Task: estimate the PBEsol+DMFT result for NiSi (space group Immm).
Answer: max. long-lived d moment (PM state) 0.029 μ_B, largest instantaneous d-electron local moment 0.965 μ_B and effective mass enhancement 1.117

Q: What does PBEsol+DMFT give for Nb8Re (space group I4/mmm) (pressure: 16 GPa)?
A: The max. long-lived d moment (PM state) is 0.100 μ_B, the largest instantaneous d-electron local moment is 1.725 μ_B and the effective mass enhancement is 1.092.

Q: What does PBEsol+DMFT give for pyrite-type O2Ru?
A: The max. long-lived d moment (PM state) is 0.526 μ_B and the largest instantaneous d-electron local moment is 1.676 μ_B.

Task: estimate the PBEsol+DMFT result for Co3Fe2Ni2(100) (space group C2/m) (3.8-Å-thick slab).
Answer: max. long-lived d moment (PM state) 2.802 μ_B and largest instantaneous d-electron local moment 2.927 μ_B

Q: What does PBEsol+DMFT give for 3R-MoS2 (space group R3m)?
A: The max. long-lived d moment (PM state) is 0.044 μ_B and the largest instantaneous d-electron local moment is 1.720 μ_B.

Q: What does PBEsol+DMFT give for CoSn2 (space group I4/mcm)?
A: The max. long-lived d moment (PM state) is 0.172 μ_B, the largest instantaneous d-electron local moment is 1.393 μ_B and the effective mass enhancement is 1.362.

Q: What does PBEsol+DMFT give for Fe3Pt4Ru (space group I4/mmm) (remark: not the ground state)?
A: The max. long-lived d moment (PM state) is 2.691 μ_B and the largest instantaneous d-electron local moment is 2.873 μ_B.

Task: estimate the PBEsol+DMFT result for IrMnPt6 (space group I4/mmm).
Answer: max. long-lived d moment (PM state) 4.200 μ_B and largest instantaneous d-electron local moment 4.278 μ_B

Q: What does PBEsol+DMFT give for NbFeIrNi (space group Pmmm)?
A: The max. long-lived d moment (PM state) is 1.010 μ_B, the largest instantaneous d-electron local moment is 1.993 μ_B and the effective mass enhancement is 2.080.

Task: estimate the PBEsol+DMFT result for Al3MnSi2Y3 (space group P-62m).
Answer: max. long-lived d moment (PM state) 2.510 μ_B and largest instantaneous d-electron local moment 2.920 μ_B

Task: estimate the PBEsol+DMFT result for AsNi2PPd2 (space group P4mm).
Answer: max. long-lived d moment (PM state) 0.049 μ_B, largest instantaneous d-electron local moment 0.989 μ_B and effective mass enhancement 1.160

Q: What does PBEsol+DMFT give for HfN2Ti (space group Pmmn)?
A: The max. long-lived d moment (PM state) is 0.124 μ_B, the largest instantaneous d-electron local moment is 1.456 μ_B and the effective mass enhancement is 1.163.